Simulation summary

## amorphous 42.9ZnO-18.2Ga2O3-27.3SnO2-11.7In2O3 (mol%)
DFT (r2SCAN) results
remark: a learned potential made the glass
total dielectric constant (electronic + ionic): 13.868

## amorphous Sn55Ga28Zn17 oxide
DFT (r2SCAN) results
remark: a learned potential made the glass
total dielectric constant (electronic + ionic): 14.456

## amorphous Hf46Zr29Ba25 oxide
DFT (r2SCAN) results
remark: a learned potential made the glass
total dielectric constant (electronic + ionic): 16.6

## amorphous Al0.37Hf0.36Si0.27O1.105N0.473
DFT (r2SCAN) results
remark: a learned potential made the glass
total dielectric constant (electronic + ionic): 11.9

## amorphous Ge26S58Te16
DFT (r2SCAN) results
remark: a learned potential made the glass
total dielectric constant (electronic + ionic): 7.643

## amorphous 49.3Al2O3-50.7MgO (mol%)
DFT (r2SCAN) results
remark: a learned potential made the glass
total dielectric constant (electronic + ionic): 7.857

## amorphous 69.1ZnO-10.9In2O3-10.3Ga2O3-9.7SnO2 (mol%)
DFT (r2SCAN) results
remark: a learned potential made the glass
total dielectric constant (electronic + ionic): 13.636

## amorphous Al0.69Si0.31O0.97N0.457
DFT (r2SCAN) results
remark: a learned potential made the glass
total dielectric constant (electronic + ionic): 8.92

## amorphous As32Si25Te43
DFT (r2SCAN) results
remark: a learned potential made the glass
total dielectric constant (electronic + ionic): 14.804

## amorphous Si0.75Al0.19Y0.06O0.495N0.92
DFT (r2SCAN) results
remark: a learned potential made the glass
total dielectric constant (electronic + ionic): 8.59

## amorphous 54GeO2-46TiO2 (mol%)
DFT (r2SCAN) results
remark: a learned potential made the glass
total dielectric constant (electronic + ionic): 11.823

## amorphous As15Ge10Se69S6
DFT (r2SCAN) results
remark: a learned potential made the glass
total dielectric constant (electronic + ionic): 8.470

## amorphous 88.3ZnO-11.7Ga2O3 (mol%)
DFT (r2SCAN) results
remark: a learned potential made the glass
total dielectric constant (electronic + ionic): 12.201

## amorphous 58Ta2O5-42Nb2O5 (mol%)
DFT (r2SCAN) results
remark: a learned potential made the glass
total dielectric constant (electronic + ionic): 19.426

## amorphous 34.6Al2O3-22.8Nb2O5-42.5HfO2 (mol%)
DFT (r2SCAN) results
remark: a learned potential made the glass
total dielectric constant (electronic + ionic): 15.445

## amorphous 57.5Al2O3-42.5ZrO2 (mol%)
DFT (r2SCAN) results
remark: a learned potential made the glass
total dielectric constant (electronic + ionic): 13.059